Calculated properties

r2SCAN with HSE06 band edges run on Ca3 O6 W1 (space group P2₁/c), niobium incorporated on the tungsten sublattice (remark: further charges may be stable) finished: zero-phonon line energy E_ZPL for capture of an electron by the defect with charge 0 = 3.64 eV, Franck–Condon relaxation energy on electron trapping by the 0 charge state = 1.04 eV, mean energy of the phonons coupled to electron capture by a center of charge 0 = 51 meV, Huang–Rhys factor (lower bound) for electron capture in the 0 charge state = 20.2, classical barrier height Eb for radiationless electron capture at defect charge 0 = 1.63 eV, PL peak position for radiative electron capture by the 0 charge state = 2.60 eV
PBEsol run on Cu1 S1 Te2 (space group Cm) finished: volume per atom = 23 Å³ per atom
TASK run on C₁₀H₆Br₂AuI₄N₂ (space group P1̄) (remark: doubtful: a missing or small moment may come from starting with too little spin, or none) finished: electronic density of states near the Fermi level (within about 0.4 eV) = 0.113 states/eV per atom
HSE06 run on monoclinic HfO₂ (space group P2₁/c), nitrogen incorporated on the oxygen sublattice complexed with sulfur incorporated on the oxygen sublattice (remark: N_O–S_O(+7) has rearranged away from the named sites; N_O–S_O(+7) may not be converged; a level of N_O–S_O may be missing) finished: metastable transition level ε(+7/+6) measured from the VBM = 2.30 eV, metastable transition level ε(+7/+6) measured down from the CBM = 3.39 eV